| compound | space group | system | theory | remark | result | experimental value |
|---|---|---|---|---|---|---|
| LaAgPb | #216 | - | PBE | - | ρ 8.44 g/cc; decomposition energy (negative if stable) 41 meV atom⁻¹; cohesive energy 3.70 eV/atom; electronic DOS g(E_F) 0.11 per eV per atom | - |
| TiWRuAg | #99 | - | MACE-MPA-0 (machine-learned potential) | doubtful: it relaxed to a cell whose proportions differ from the given one's by over 8% | lowest optical-branch frequency at the BZ center (negative for an imaginary mode) 107.2 cm-1 | - |
| beta-gallium(II) sulfide | - | - | r2SCAN, of the electrons alone, at long wavelengths | - | birefringence 0.325; refraction index 2.420 | refractive index 2.715 (at 633 nm) |
| NaLiBa2P2 | Ibam | - | HSEsol | - | calculated minimum vertical gap between the valence and conduction bands 0.96 eV; ρ 3.94 g/cc; decomposition energy (negative if stable) 31 meV atom⁻¹ | - |
| SrNiSb | #187 | - | phonons alone in r2SCAN, at 300 K | - | electron mean free path λ at 300 K (r2SCAN) 7.8 nm | - |
| NiCoSe2 | #164 | j: 1.1, double counting: fixed, kelvin: 600 | PBEsol+DMFT at 600 K with J = 1.1 eV and a fixed double counting, paramagnetic | - | paramagnetic DMFT band gap 0.0 eV; DMFT mass enhancement 2.4; DMFT Sommerfeld coefficient per mole of formula units 21.2 mJ/(mol K²); maximum persistent local magnetic moment along one axis in the paramagnetic state (DMFT) 1.0 Bohr magnetons; largest DMFT instantaneous local moment m_inst along the spin quantisation axis 1.71 Bohr magnetons | - |
| LiHg | #221 | at the lattice parameters of LiPb | PBE | without LO-TO splitting | highest-frequency Γ mode without LO–TO splitting 157 cm-1 | - |
| strontium thioaluminate | #66 | - | r2SCAN | - | calculated minimum vertical gap between the valence and conduction bands 4.38 eV | - |
| U3Si | Pmmn | - | PBE | - | ρ 16.15 g/cc; decomposition energy (negative if stable) 81 meV atom⁻¹; cohesive energy 6.02 eV/atom; electronic DOS g(E_F) 2.50 per eV per atom | U3Si (body-centered tetragonal, I4/mcm): density 15.58 g/cm³ (X-ray diffraction) |
| Mg3ZnO4 | Pm-3m | -1% biaxial strain in the (001) plane | PBE0@PBE | - | calculated E_g^dir 5.947 eV | - |
| RhAl | P3m1 | - | PBEsol | - | volume 14 Å^3/atom | - |
| Ge3Hf2SnO9 | #156 | - | PBEsol | - | ρ 6.729 g/cc; avg. NN distance r_NN 2.000 Å; lattice parameter a 5.731 Å; cell length c 7.266 Å; average Ge-site bond length (3 nearest neighbors) 1.998 Å | - |
| K2TiWN4 | #82 | - | HSE06 | - | magnetic moment per atom 0.0 μB per atom | - |
| CsNbF6 | R-3 | - | r2SCAN | - | ρ 3.90 g/cc; decomposition energy (negative if stable) -39 meV atom⁻¹; cohesive energy 4.98 eV/atom | - |
| ScCrFeSi2 | #131 | - | PBEsol+DMFT at 600 K with a fixed double counting | - | magnetic-ion PDOS normalized to the total DOS at the poorer DMFT gap edge (0 when the gap is absent or determined by a wide band) 0.0 % | - |
| 4H-barium manganite | #194 | - | PBEsol+DMFT at 600 K | - | magnetic-ion PDOS normalized to the total DOS at the poorer DMFT gap edge (0 when the gap is absent or determined by a wide band) 54 %; DMFT lasting moment m averaged over the Mn sites 2.9 Bohr magnetons | - |
| YAu8In | #83 | - | PBE | - | magnetic moment per atom 0.0 μB per atom | - |
| UAs | R-3m | - | r2SCAN | - | formation energy -1.2 eV/atom | UAs (Fm-3m): formation enthalpy -1.2142 eV/atom (298 K) |
| Cu2Al | #139 | - | r2SCAN, for the best-conducting or the mean polarisation | - | lowest plasmon energy (best-conducting or mean polarization) 16.23 eV | - |
| Ta2Mo2CN | #119 | - | MACE-MPA-0 (machine-learned potential) | without LO-TO splitting | highest-frequency Γ mode without LO–TO splitting 454 cm-1 | - |
| ScCuPb | #216 | - | r2SCAN | - | shear modulus of elasticity 53 GPa; E 131 GPa | - |
| Sn(NH3)2Br2 | #42 | - | r2SCAN+rVV10 | - | ρ 3.23 g/cc; decomposition energy (negative if stable) 1 meV atom⁻¹; cohesive energy 3.28 eV/atom | - |
| InAlNSb | #160 | - | PBE+D3(BJ) | - | volume 22 Å^3/atom | - |
| Rb2AgTmCl6 | Fm-3m | - | HSE06 | 4f levels left out | calculated band gap 5.2 eV | - |
| WCoCu | #151 | at the lattice parameters of WCoAl | LDA | - | avg. NN distance r_NN 2.560 Å; average Cu-site bond length (12 nearest neighbors) 2.634 Å | - |
| Hg2BOF3 | #8 | - | r2SCAN+rVV10 | - | formation energy -2.0 eV/atom | - |
| Cs4HFBr2 | Cmmm | - | PBE | - | formation energy -1.6 eV/atom | - |
| In2O2ICl | #25 | - | r2SCAN+rVV10 | - | ρ 5.39 g/cc; decomposition energy (negative if stable) 30 meV atom⁻¹; cohesive energy 3.79 eV/atom | - |
| Li2Fe3RuO8 | #9 | - | r2SCAN+U | - | volume 10 Å^3/atom | - |
| tetragonal PbTiO3 | P4mm | - | r2SCAN | - | optical dielectric constant 6.37 | electronic permittivity 7 (300 K) |
| GaAl2BN4 | #121 | ε_biax = +1.6% in the (100) plane, all other strains zero | HSE06@PBE | - | calculated E_g^dir 4.300 eV | - |
| Ag2ZnTeI2 | #186 | - | r2SCAN+rVV10 | - | volume 32 Å^3/atom | - |